{"formula": "NiB2O4", "sg": "C2/c", "xc": "r²SCAN+U", "shortest B–O bond length [Å]": 1.44, "shortest Ni–O bond length [Å]": 2.04}